Simulation summary

[r2SCAN+rVV10] Pm-3m NbO(110) on Pm-3m LaAlO3(110) (remark: this method failed a lab check: work of separation): work of separation (WoS) = 1.68 J m-2
[DFT (r2SCAN)] lithium cesium molybdate (CsLiMoO4) in P63, hexagonal: electron eff. mass (ab plane) = 23 m0, me*[001] = 3.6 m0
[r2SCAN+rVV10] TaO2I in Cmcm, orthorhombic: exfoliation energy (E_exf) = 17.3 meV Å⁻², E_exf = 31 meV atom⁻¹, monolayer ionization energy = 5.79 eV
[DFT (r2SCAN)] Hf5NbN6 (hafnium niobium nitride) in C2/m, monoclinic: mean atomic volume = 11.5 Å^3/atom
[DFT (r2SCAN)] CaCePt2As2 (calcium cerium platinum arsenide) in P-3m1, trigonal: mean atomic volume = 21.5 Å^3/atom
[a dielectric-dependent hybrid + spin-orbit coupling] BaTiO3/SrZr0.25Sn0.75O3 on BaTiO3(001): valence band offset ΔEv (positive if lower in SrZr0.25Sn0.75O3) = 0.991 eV, calculated bandgap of BaTiO3 = 3.187 eV, calculated bandgap of SrZr0.25Sn0.75O3 = 5.575 eV
[DFT (PBEsol)] intermetallic PtAg3 in Pm-3m, cubic, (3 1 1) facet, 7.3 Å thick film: calculated electronic band gap = 0.00 eV
[DFT (r2SCAN)] La3BeInS7 (lanthanum beryllium indium sulfide) in P63, hexagonal, for T = 300 K: phononic part of the thermal conductivity = 1.8 W m-1 K-1, κL (isotopically pure) = 1.8 W m-1 K-1, κL at 100 nm grain size = 1.2 W m-1 K-1, phononic thermal diffusivity = 1.1 mm²/s, volumetric specific heat at constant volume = 1.62 MJ/(m³ K), heat-capacity-weighted anharmonic linewidth-to-frequency ratio in percent = 2.6
[DFT (r2SCAN)] Sc2IrO5 (scandium iridium oxide) in Cmcm, orthorhombic (remark: the magnetic order is undecided): maximum local moment m_max = 0.24 Bohr magnetons, magnetic polarization J = 0.06 T, magnitude of the spin polarization at the Fermi level = 57 %, energy by which FM order is favored over the best competing order = 1 meV per magnetic atom
[DFT (PBEsol)] LiBaInCl6 (lithium barium indium chloride) in P312, trigonal, (11-20) facet, 6.6 Å thick film: calculated minimum direct band gap = 3.179 eV
[r2SCAN+rVV10] RbPrTe4 (rubidium praseodymium telluride) in P4/nbm, tetragonal, for T = 300 K: third- to second-order force ratio F3/F2 in percent at classical thermal displacements = 23, % of heat-carrying phonon scattering from 4ph processes = 7, 100 × κC/(κP + κC) = 9
[DFT (r2SCAN)] intermetallic ScZn5 in C2/m, monoclinic: Vzz(Sc) = -1.77 ×10²¹ V/m², EFG asymmetry (Sc) = 0.44, magnitude of the Sc quadrupole coupling constant = 9.43 MHz, position of the highest-frequency peak in the scandium NQR spectrum = 1.98 MHz
[DFT (r2SCAN)] Zr2Fe3Si in P63/mmc, neutral Fe vacancy: M_tot(with vacancy) − M_tot(pristine) = -1.15 Bohr magnetons
[DFT (r2SCAN)] Sc3Pd4In2 in P-3m1: Fermi-level density of states = 0.61 per eV per atom
[r2SCAN+rVV10] Pa-3 PtP2(100) on Fm-3m MgO(100): work of separation (WoS) = 0.485 J m-2, shortest interfacial contact distance = 2.92 Å, potential step due to the interface dipole = 0.437 eV
[r2SCAN+rVV10] Rb4Ce3PuTe8 in R-3m: magnetic polarization J = 0.074 T